compound	space group	system	method	remark	result
m-zirconium dioxide	-	Hf–Hf complex (Hf(Zr)–Hf(Zr))	HSE06 hybrid DFT	-	pair binding energy for (Hf(Zr)-Hf(Zr))× from Hf(Zr)× + Hf(Zr)× (energy released on pairing) 0.00 eV
α-aluminum oxide	R3̄c, No. 167	Ca–N complex (Ca(Al)–N(O))	PBE0	-	pair binding energy for (Ca(Al)-N(O))× from Ca(Al)′ + N(O)• (energy released on pairing) 1.17 eV; pair binding energy for (Ca(Al)-N(O))′ from Ca(Al)′ + N(O)× (energy released on pairing) 0.15 eV; pair binding energy for (Ca(Al)-N(O))′′ from Ca(Al)′ + N(O)′ (energy released on pairing) -1.08 eV
β-gallium(III) oxide	C2/m, No. 12	Ge–O complex (Ge(Ga)–Oᵢ)	r2SCAN meta-GGA	-	pair binding energy for (Ge(Ga)-Oᵢ)•• from Ge(Ga)• + Oᵢ• (energy released on pairing) -0.56 eV; pair binding energy for (Ge(Ga)-Oᵢ)• from Ge(Ga)• + Oᵢ× (energy released on pairing) -0.04 eV; pair binding energy for (Ge(Ga)-Oᵢ)′ from Ge(Ga)• + Oᵢ′′ (energy released on pairing) 1.16 eV
HfSiO4	I41/amd	Ti on Hf's site next to a vacancy of Si	r2SCAN meta-GGA	Ti_Hf–v_Si can rearrange into a lower defect; v_Si can rearrange into a lower defect	pair binding energy for (Ti(Hf)-V(Si))′ from Ti(Hf)× + V(Si)′ (energy released on pairing) 0.72 eV; pair binding energy for (Ti(Hf)-V(Si))′′′ from Ti(Hf)× + V(Si)′′′ (energy released on pairing) 1.14 eV
baddeleyite-type hafnia	-	Sc–F complex (Sc(Hf)–Fᵢ)	r2SCAN meta-GGA	Sc_Hf–F_i can rearrange into a lower defect; F_i can rearrange into a lower defect	pair binding energy for (Sc(Hf)-Fᵢ)′′ from Sc(Hf)′ + Fᵢ′ (energy released on pairing) -0.11 eV
diamond cubic silicon	-	Al–F complex (Al(Si)–Fᵢ)	HSE06 hybrid DFT	-	pair binding energy for (Al(Si)-Fᵢ)× from Al(Si)′ + Fᵢ• (energy released on pairing) 1.27 eV
zincblende Si₀.₅Ge₀.₅	-	germanium–silicon divacancy (V(Ge)–V(Si)), long-range-ordered alloy	HSE06 hybrid DFT	v_Ge–v_Si can rearrange into a lower defect; v_Ge(0) can rearrange into a lower defect	pair binding energy for (V(Ge)-V(Si))• from V(Ge)× + V(Si)• (energy released on pairing) 1.90 eV; pair binding energy for (V(Ge)-V(Si))′ from V(Ge)× + V(Si)′ (energy released on pairing) 1.94 eV
wurtzite gallium(III) nitride	P6₃mc, No. 186	Mg–O complex (Mg(Ga)–O(N))	r2SCAN meta-GGA	-	pair binding energy for (Mg(Ga)-O(N))× from Mg(Ga)′ + O(N)• (energy released on pairing) 0.95 eV